Calculated properties

Task: estimate the r2SCAN+rVV10 result for monoclinic DyO2H2Cl in P21/m.
Answer: phonon cut-off frequency ν_max 3729 cm⁻¹, highest zone-center longitudinal optical phonon frequency 3729 cm⁻¹, average phonon frequency 742 cm⁻¹, first-moment Debye temperature 1424 K, maximum phonon gap 2834 cm⁻¹ and E_ZPE 138.0 meV/atom

Task: estimate the r2SCAN meta-GGA result for LaSiF7 in P21/c.
Answer: phonon cut-off frequency ν_max 842 cm⁻¹, highest zone-center longitudinal optical phonon frequency 842 cm⁻¹, average phonon frequency 338 cm⁻¹, first-moment Debye temperature 649 K, maximum phonon gap 121 cm⁻¹ and E_ZPE 62.9 meV/atom

Task: estimate the r2SCAN meta-GGA result for SrRhGe3 in I4mm.
Answer: phonon cut-off frequency ν_max 245 cm⁻¹, average phonon frequency 142 cm⁻¹, first-moment Debye temperature 273 K, maximum phonon gap 0 cm⁻¹, E_ZPE 26.5 meV/atom and specific heat at constant volume at 298 K 0.292 J/g·K

Task: estimate the r2SCAN meta-GGA result for CaAgCu2F8 in I-4 (remark: has imaginary modes; may be too low, without LO-TO splitting).
Answer: phonon cut-off frequency ν_max 537 cm⁻¹

Q: What does r2SCAN meta-GGA give for Yb2IrIn8 in P4/mmm?
A: The phonon cut-off frequency ν_max is 183 cm⁻¹, the average phonon frequency is 100 cm⁻¹, the first-moment Debye temperature is 193 K, the maximum phonon gap is 0 cm⁻¹, the E_ZPE is 18.7 meV/atom and the specific heat at constant volume at 298 K is 0.184 J/g·K.

Q: What does r2SCAN meta-GGA give for rhombohedral Nb3AsP6O24 in R3?
A: The phonon cut-off frequency ν_max is 1248 cm⁻¹, the average phonon frequency is 492 cm⁻¹, the first-moment Debye temperature is 944 K, the maximum phonon gap is 244 cm⁻¹, the E_ZPE is 91.5 meV/atom and the specific heat at constant volume at 298 K is 0.596 J/g·K.

Task: estimate the r2SCAN meta-GGA result for monoclinic Ca2SiO4 (dicalcium silicate) in P21/c.
Answer: phonon cut-off frequency ν_max 1033 cm⁻¹, highest zone-center longitudinal optical phonon frequency 1033 cm⁻¹, average phonon frequency 411 cm⁻¹, first-moment Debye temperature 788 K, maximum phonon gap 269 cm⁻¹ and E_ZPE 76.4 meV/atom

Q: What does r2SCAN+rVV10 give for rhombohedral BeK4As2 in R-3m?
A: The phonon cut-off frequency ν_max is 810 cm⁻¹, the highest zone-center longitudinal optical phonon frequency is 810 cm⁻¹, the average phonon frequency is 156 cm⁻¹, the first-moment Debye temperature is 298 K, the maximum phonon gap is 462 cm⁻¹ and the E_ZPE is 28.9 meV/atom.

Q: What does r2SCAN meta-GGA give for Cu5F8 in C2/m (remark: has imaginary modes; may be too low, without LO-TO splitting)?
A: The phonon cut-off frequency ν_max is 456 cm⁻¹.

Q: What does r2SCAN+rVV10 give for MoTeSe in R3m?
A: The phonon cut-off frequency ν_max is 325 cm⁻¹, the highest zone-center longitudinal optical phonon frequency is 325 cm⁻¹, the average phonon frequency is 179 cm⁻¹, the first-moment Debye temperature is 344 K, the maximum phonon gap is 45 cm⁻¹ and the E_ZPE is 33.4 meV/atom.

Task: estimate the r2SCAN meta-GGA result for tetragonal Mn2CaP2 in I4/mmm (remark: has imaginary modes; may be too low, without LO-TO splitting).
Answer: phonon cut-off frequency ν_max 350 cm⁻¹

Task: estimate the r2SCAN meta-GGA result for tetragonal Ta2Ag2BaO7 in I4/mmm.
Answer: phonon cut-off frequency ν_max 874 cm⁻¹, average phonon frequency 285 cm⁻¹, first-moment Debye temperature 547 K, maximum phonon gap 10 cm⁻¹, E_ZPE 53.0 meV/atom and specific heat at constant volume at 298 K 0.299 J/g·K

Task: estimate the r2SCAN+U result for trigonal NiMg2O3 in P-3m1.
Answer: phonon cut-off frequency ν_max 696 cm⁻¹, highest zone-center longitudinal optical phonon frequency 680 cm⁻¹, average phonon frequency 376 cm⁻¹, first-moment Debye temperature 722 K, maximum phonon gap 0 cm⁻¹ and E_ZPE 70.0 meV/atom

Task: estimate the r2SCAN+U result for CuMn2O4 in I41/amd (remark: has imaginary modes; may be too low, without LO-TO splitting).
Answer: phonon cut-off frequency ν_max 610 cm⁻¹

Task: estimate the r2SCAN meta-GGA result for monoclinic IrCs2Te3O12 in C2/m (remark: may be too low, without LO-TO splitting).
Answer: phonon cut-off frequency ν_max 778 cm⁻¹

Task: estimate the r2SCAN+rVV10 result for tetragonal MgKSb in P4/nmm.
Answer: phonon cut-off frequency ν_max 281 cm⁻¹, highest zone-center longitudinal optical phonon frequency 274 cm⁻¹, average phonon frequency 139 cm⁻¹, first-moment Debye temperature 266 K, maximum phonon gap 38 cm⁻¹ and E_ZPE 25.8 meV/atom